Calculated properties

formula & symmetry & functional & small-sphere absorption in water over the 400–700 nm range [μm²/μm³] & small-sphere absorption in water over the 700–1350 nm range [μm²/μm³] \\
\hline
Mg3Au4 & R-3 & r2SCAN & 12 & 2.2 \\